DFT results

## beta-MgCl$_{2}$
PBEsol+D3 results
cell volume: 65.05 Å³
number of atoms in the cell: 3